PdCaN in P4<sub>2</sub>/mmc by DFT-r2SCAN -> crystal density 5.345 g/cm^3, average nearest-neighbor distance ⟨d<sub>NN</sub>⟩ 2.127 Å, a 3.817 Å, cell parameter along the c axis 6.845 Å, Pd-site bond length averaged over the 2 nearest neighbours 1.909 Å
Cs2SrSnO4 in I-4 by DFT-r2SCAN -> closest Sn–O contact distance 1.97 Å, closest Sr–O contact distance 2.37 Å, closest Cs–O contact distance 2.98 Å
AlCdCsCl<sub>6</sub> in P312 by r2SCAN+rVV10 -> energy above the ground-state hull 79 meV per atom, E<sub>coh</sub> per atom 3.35 eV/atom, crystal density 2.90 g/cm^3
Bi2Al4O9 in Pbam, (100) surface, ending in Bi over AlO2, from the bulk band edges by DFT-HSE06 -> surface IP 5.6 eV
Aurivillius-phase Ta<sub>2</sub>Bi<sub>2</sub>BaO<sub>9</sub> in I4/mmm by DFT-r2SCAN -> E<sub>f</sub> -2.6 eV/atom
InFeTi<sub>2</sub> in P4/mmm by DFT-r2SCAN -> net magnetization 0.0 Bohr magnetons per atom
CuBiO2 in P63/mmc by MACE-MPA-0 (machine-learned potential) -> E<sub>f</sub> -1.0 eV/atom
amorphous Ti61Hf39 oxide by r2SCAN+rVV10 (remark: a learned potential made the glass) -> average Hf Born effective charge Z* 5.35 e, average O Born effective charge Z* -2.58 e, average Ti Born effective charge Z* 5.02 e
NaLi<sub>3</sub>N<sub>4</sub>H<sub>8</sub> in I-4, valence-band holes by r2SCAN + spin-orbit coupling (remark: The holes are so heavy that they may hop rather than move in bands, which the calculation assumes) -> (S²σ/τ)_max at room temperature 27 ×10¹⁰ W/(m K² s), (S²σ/τ)_max at T = 600 K 37 ×10¹⁰ W/(m K² s), (S²σ/τ)_max at T = 900 K 37 ×10¹⁰ W/(m K² s)
Cu<sub>2</sub>Y<sub>2</sub>O<sub>2</sub>SeS in P4mm, negative charge carriers (e⁻) by HSE06 + spin-orbit coupling -> (S²σ/τ)_max at room temperature 2.4 ×10¹⁰ W/(m K² s), (S²σ/τ)_max at T = 600 K 9.9 ×10¹⁰ W/(m K² s), (S²σ/τ)_max at T = 900 K 26 ×10¹⁰ W/(m K² s)
Pd<sub>2</sub>Mg<sub>2</sub>CaGe<sub>2</sub> in R-3m by DFT-r2SCAN -> volume per atom 19 Å³ per atom
PuMnBa<sub>2</sub>S<sub>5</sub> in Cmc2<sub>1</sub> by r2SCAN+rVV10 -> avg. Bader charge (Ba) 1.48 e, avg. Bader charge (Mn) 1.18 e, avg. Bader charge (Pu) 1.93 e, avg. Bader charge (S) -1.22 e
IrRh<sub>2</sub>O<sub>6</sub> in Pnnm by DFT-r2SCAN -> Rh 4d partial density of states at the Fermi level per eV per Rh atom 0.89, Ir 5d partial density of states at the Fermi level per eV per Ir atom 0.59, O 2p partial density of states at the Fermi level per eV per O atom 0.33
SnMg<sub>6</sub>O<sub>8</sub> in Fm-3m, +0.75% biaxial strain parallel to (001) by LAK (remark: doubtful) -> m<sub>h</sub>* (harmonic average over directions) 1.588 m₀
WRh4Pt4 in P1 by DFT-r2SCAN -> W 5d partial density of states at the Fermi level per eV per W atom 0.43, Rh 4d partial density of states at the Fermi level per eV per Rh atom 1.29, Pt 5d partial density of states at the Fermi level per eV per Pt atom 0.76
Ag3Bi3ZrS8 in R-3m by DFT-r2SCAN -> energy offset between the first and second valence bands 0.20 eV
La<sub>2</sub>C<sub>2</sub>O in C2/c by DFT-r2SCAN -> elastic constant C<sub>46</sub> 5.0 GPa
Co<sub>5</sub>Fe in Cmmm by DFT-r2SCAN -> K<sub>0</sub> 204 GPa
PbMn<sub>4</sub>Ba<sub>2</sub>Ge<sub>3</sub> in Amm2 by DFT-PBEsol -> crystal density 7.193 g/cm^3, average nearest-neighbor distance ⟨d<sub>NN</sub>⟩ 2.623 Å, a 5.870 Å, b 5.855 Å, cell parameter along the c axis 12.35 Å, average distance between Ge and its 4 nearest neighbours 2.408 Å
Sn<sub>3</sub>Pt<sub>4</sub>MgSr<sub>2</sub> in P-4m2 by DFT-r2SCAN -> crystal density 9.71 g/cm^3
InRbTe<sub>2</sub> in I4/mcm by HSE06 + spin-orbit coupling -> intrinsic Seebeck coefficient along the a axis at 900 K -449 μV K⁻¹, intrinsic Seebeck coefficient along the c axis at 900 K -594 μV K⁻¹
MnSn<sub>2</sub>B<sub>2</sub>O<sub>6</sub> in C2/m by r2SCAN+U+rVV10 -> first moment of the normalized manganese partial phonon density of states 188 cm⁻¹, first moment of the normalized tin partial phonon density of states 117 cm⁻¹, first moment of the normalized boron partial phonon density of states 877 cm⁻¹, first moment of the normalized oxygen partial phonon density of states 473 cm⁻¹
chalcopyrite ZnGeP2 in I-42d by r2SCAN shifted to the HSE06 gap -> calculated absorption onset relative to the band gap 0.48 eV, photon energy at which the direct absorption coefficient reaches 10 μm⁻¹ 2.79 eV, direct-transition absorption coefficient α(589 nm) 0.00 per μm, ideal solar cell efficiency η (thickness L = 0.5 μm, direct absorption) 11.7 %
KTlCu2F6 in I422 by r2SCAN+U -> electric field gradient (EFG) V<sub>zz</sub> at potassium nuclei -0.094 ×10²¹ V/m², K quadrupolar asymmetry parameter η<sub>Q</sub> 0.00, size of the K NMR quadrupolar coupling C<sub>Q</sub> 0.138 MHz, maximum potassium nuclear quadrupole resonance (NQR) frequency 0.069 MHz, electric field gradient (EFG) V<sub>zz</sub> at thallium nuclei -0.82 ×10²¹ V/m², Tl quadrupolar asymmetry parameter η<sub>Q</sub> 0.00
AgTe<sub>2</sub>Se in I4mm, (112) surface plane, top layer AgTe, then TeSe and, on the other side, top layer TeSe, then AgTe by r2SCAN+rVV10 -> avg. surface energy γ<sub>s</sub> 0.46 J/m², half the trace of the mean surface stress tensor (tensile positive) -0.1 N/m
Mg2B2O5 in P-1, N on O's site, site 2i at 0.06 0.86 0.3 by r2SCAN with HSE06 band edges -> 0–0 transition energy for electron capture starting from charge state 0 4.39 eV, reorganisation energy λ for electron capture by a centre of charge 0 1.64 eV, mean phonon energy of the q → q − 1 electron-capture transition with q = 0 104 meV, E<sub>em</sub> (radiative e⁻ capture, initial charge 0) 2.75 eV, photoluminescence linewidth at room temperature for recombination of a conduction-band electron with the defect in charge state 0 0.99 eV
InBF<sub>4</sub> in Pmn2<sub>1</sub>, valence-band holes by r2SCAN + spin-orbit coupling -> S (300 K, doping 1e+18 cm⁻³) 746 μV K⁻¹, S (300 K, doping 1e+19 cm⁻³) 548 μV K⁻¹, S (300 K, doping 1e+20 cm⁻³) 350 μV K⁻¹, S (300 K, doping 1e+21 cm⁻³) 159 μV K⁻¹
RuMnZnO<sub>6</sub> in P4<sub>2</sub>nm by r2SCAN+U -> number of electrons in occupied 2p states per O atom 4.9, band center ε_2p − E<sub>VBM</sub> of occupied O states -3.55 eV
Al<sub>2</sub>Se<sub>3</sub>O<sub>9</sub> in P6<sub>3</sub>/m by r2SCAN shifted to the HSE06 gap -> ordinary refractive index at 589 nm 1.78, index of refraction for c-polarized light (589 nm) 1.88
In<sub>2</sub>BaP<sub>2</sub> in P2<sub>1</sub>/m by r2SCAN+rVV10 shifted to the HSE06 gap -> calculated absorption onset relative to the band gap 0.54 eV, photon energy at which the direct absorption coefficient reaches 10 μm⁻¹ 2.23 eV, direct-transition absorption coefficient α(589 nm) 7.8 per μm, ideal solar cell efficiency η (thickness L = 0.5 μm, direct absorption) 20.5 %
La2Sb on AlGaAs2(001) by DFT-r2SCAN -> specific interfacial energy -1.28 J/m²
C<sub>10</sub>H<sub>8</sub>Br<sub>2</sub>CdN<sub>2</sub> in Pban by r2SCAN+rVV10 -> elastic constant C<sub>11</sub> 125 GPa, elastic constant C<sub>12</sub> 5.8 GPa, elastic constant C<sub>13</sub> 9.2 GPa, elastic constant C<sub>22</sub> 29.0 GPa, elastic constant C<sub>23</sub> 9.6 GPa, elastic constant C<sub>33</sub> 24.9 GPa